Computed values

Compound & Space group & System & Functional & Remark & Result \\
\hline
orthorhombic Al1 S3 Y1 & Pnma, orthorhombic & temperature: 300 K & r2SCAN & - & lattice thermal conductivity 2.4 W/(m·K); monoisotopic lattice thermal conductivity 2.4 W/(m·K); phonon thermal conductivity κ_ph in grains of size 100 nm 2.0 W/(m·K); thermal diffusivity due to phonons 1.2 mm²/s; volumetric heat capacity at constant volume 1.93 MJ/(m³ K); anharmonic phonon linewidth as a percentage of phonon frequency (weighted by heat capacity) 2.9 \\
orthorhombic Ba1 Ca1 Ge1 & Pnma, orthorhombic & - & r²SCAN with spin–orbit coupling & The undoped crystal's own electrons and holes change the coefficient by 10 μV/K or more up to 10¹⁹ per cm³ at 600 K and up to 10²⁰ at 900 K, and the second set's often at heavier doping and lower temperature too. Those values, of which some even have their sign reversed, hang on the gap, and on giving electrons and holes the same relaxation time. r2SCAN usually makes a gap too narrow. HSE06 gives these bands a gap of 0.68 eV & intrinsic electrical conductivity in the a direction divided by the relaxation time at 300 K 0.00013 ×10¹⁸ per Ω m s; intrinsic electrical conductivity in the a direction divided by the relaxation time at 600 K 0.035 ×10¹⁸ per Ω m s; intrinsic electrical conductivity in the a direction divided by the relaxation time at 900 K 0.28 ×10¹⁸ per Ω m s; intrinsic b-axis conductivity per unit relaxation time (σ_b/τ) at T = 300 K 0.00033 ×10¹⁸ per Ω m s; intrinsic b-axis conductivity per unit relaxation time (σ_b/τ) at T = 600 K 0.087 ×10¹⁸ per Ω m s; intrinsic b-axis conductivity per unit relaxation time (σ_b/τ) at T = 900 K 0.70 ×10¹⁸ per Ω m s \\
rhombohedral Au1 C4 N4 Na3 & R3c, rhombohedral & - & PBEsol & - & wavenumber of the lowest-lying optical phonon at the Brillouin zone centre (negative if imaginary) 28.71 cm-1; average high-frequency dielectric constant 2.891; directionally averaged long-wavelength refractive index 1.700; n_e − n_o -0.051 \\
PuZn3As3 & R-3 & - & r2SCAN & - & shortest Zn–As distance 2.50 angstrom; shortest Pu–As distance 2.97 angstrom \\
monoclinic Ca2 Mn1 O6 Rh1 & P21/m, monoclinic & temperature: 600 K & r²SCAN+U & - & median phonon MFP for thermal transport 13 nm; median group velocity of heat-carrying phonons 3.8 km s⁻¹; median relaxation time of heat-carrying phonons 2.8 ps \\
Al2GeTe & I-42d & - & r²SCAN+rVV10 and r²SCAN & - & α_h 0.242; h⁺ polaron binding energy 8.9 meV; average ħω_LO 37 meV \\
orthorhombic Ti1 Zr5 & Amm2, orthorhombic & - & r2SCAN & - & V_zz(Ti) 1.60 ×10²¹ V/m²; EFG asymmetry parameter η at the Ti site 0.08; absolute value of the nuclear quadrupole coupling constant of titanium 9.56 MHz; highest Ti NQR frequency 2.05 MHz \\
monoclinic Br2 Cs1 F7 & P21/c, monoclinic & - & r2SCAN & - & shortest Br–F distance 1.80 angstrom; shortest Cs–F distance 3.05 angstrom \\
tetragonal Cs4 K1 O12 Pu3 & I4/m, tetragonal & - & r²SCAN+U & - & V_zz(Cs) 11.0 ×10²¹ V/m²; EFG asymmetry parameter η at the Cs site 0.20; absolute value of the nuclear quadrupole coupling constant of cesium 0.915 MHz; highest Cs NQR frequency 0.195 MHz; V_zz(K) -0.72 ×10²¹ V/m²; EFG asymmetry parameter η at the K site 0.00 \\
1L α-In2Se3 (octahedral In down) in contact with PtTe & - & - & r²SCAN+rVV10 & - & unrelaxed work of separation W_sep 0.372 J m-2; equilibrium interlayer distance d_eq 3.09 angstrom; WF of the contact 4.77 eV; vacuum-level shift ΔE_vac upon sheet adsorption -0.844 eV \\
SrPt2Sb2 & P4/nmm & (001) surface, ending in Sr over Sb and, on the other side, ending in Pt over 2 Sb & r2SCAN & - & avg. surface energy γ_s 0.96 J m-2; average of the principal surface stresses (mean of both faces, tension positive) -0.6 N/m \\
Ba2TiSnO6 & Fm-3m & Al on Sn's site & r²SCAN with HSE06 band edges & further charges may be stable & number of unpaired electrons (q = +2) 1; number of unpaired electrons (q = +1) 0.00; number of unpaired electrons (q = -1) 0.00 \\
cadmium metagermanate perovskite & - & - & r2SCAN & - & mean Bader basin volume V_Bader of Cd 12.7 Å³; mean Bader basin volume V_Bader of Ge 6.1 Å³; mean Bader basin volume V_Bader of O 10.8 Å³ \\
monoclinic Hf1 S2 Se2 Ti1 & Pm, monoclinic & sheet, 3 monolayers & rVV10 & - & cleavage energy E_cl 0.39 J m-2 \\
α-calcium digermanide & - & (10-11)-oriented surface, terminated by half a layer of Ca over Ge & r2SCAN & - & work function φ 3.62 eV \\
tetragonal B1 La2 Pd4 Pt2 & I4/mmm, tetragonal & - & OFR2 & - & DOS near E_F (about ±0.2 eV) 0.436 states/eV per atom \\
orthorhombic Mg5 P4 Rb2 & Cmcm, orthorhombic & - & r²SCAN shifted to the HSE06 gap & - & calculated E_onset − E_g 0.07 eV; optical absorption edge at 10 μm⁻¹ (direct transitions only) 3.40 eV; direct absorption coefficient at 589 nm 0.00 per μm; ideal solar conversion efficiency of a 0.5 micron thick PV cell without phonon-assisted absorption 7.3 % \\
monoclinic Lu2 Mo1 O6 & C2/c, monoclinic & - & HSE06 & - & calculated E_g 3.19 eV \\
Fr2NaRuF6 & Fm-3m & - & r2SCAN & - & mean atoms-in-molecules (AIM) charge on Fr 0.94 e; mean atoms-in-molecules (AIM) charge on Na 0.92 e; mean atoms-in-molecules (AIM) charge on Ru 1.77 e; mean atoms-in-molecules (AIM) charge on F -0.76 e \\
tetragonal Ir1 Mg2 Si2 & P4/mbm, tetragonal & - & r2SCAN & - & D(E_F) 0.13 per eV per atom \\
CdGaAsS & R3m & - & r2SCAN & - & vibrational free energy at 50 K 32 meV per atom; vibrational free energy at 100 K 28 meV per atom; vibrational free energy at 200 K 8 meV per atom; vibrational free energy at 298 K -23 meV per atom; vibrational free energy at 600 K -159 meV per atom; vibrational free energy at 1000 K -398 meV per atom \\
trigonal Co1 H6 Li1 Rb2 & P-3m1, trigonal & - & r²SCAN shifted to the HSE06 gap & - & n_o(589 nm) 1.69; n_c(589 nm) 1.73 \\
Zr4SnGe & Imma & - & PBEsol & - & wavenumber of the lowest-lying optical phonon at the Brillouin zone centre (negative if imaginary) 70.97 cm-1 \\
cubic lithium arsenate & P-43n, cubic & -3% (001) biaxial strain & HSE06+BSE & - & binding energy of the lowest Q = 0 exciton 1.004 eV; reflectivity at 589 nm 7.982 %; index of refraction n for 589 nm light 1.788 \\